r²SCAN gives CoNi2Si3 (Cmmm, No. 65) a unit-cell volume of 297.4 Å³ and a number of atoms in the cell of 24. rev-vdW-DF2 gives La4PbGeI4 (C2/m, No. 12) a unit-cell volume (Z = 2) of 775.0 Å³. r2SCAN+rVV10 predicts that BiRh3S6 (P21/c, No. 14) has a volume of the conventional unit cell (Z = 8) of 1460 Å³. HSE06+D3(BJ) gives C2H9N11O8 (C2/c, No. 15) a unit cell volume of 1120 Å³ and a number of formula units Z of 4.